First-principles data

Crystal; Space group; Method; net spin moment [Bohr magnetons per atom]
MnTeO3; Pnma; r²SCAN+U; 0.0